{"compound": "Bi4MgLa2", "space_group": "P-4m2, No. 115", "method": "r2SCAN meta-GGA", "calculated VBM–CBM gap [eV]": 0.00}
{"compound": "Mg2BaSb2", "space_group": "P-3m1, No. 164", "method": "HSE06@PBE", "calculated VBM–CBM gap [eV]": 1.36}
{"compound": "α-rhombohedral B", "method": "HSE06@PBE", "calculated VBM–CBM gap [eV]": 1.89, "observed": "B (β-rhombohedral, R-3m): band gap 1.56 eV"}
{"compound": "zinc-blende SiGe", "method": "PBEsol0", "remark": "doubtful: the step to a band edge, which was taken from another method's bands, may not hold here", "calculated VBM–CBM gap [eV]": 1.72, "observed": "Si0.5Ge0.5 (alloy, amorphous): optical gap 1.43 eV (film, hydrogenated a-Si,Ge:H, about 50 at.% Ge, magnetron sputtered, Tauc plot)"}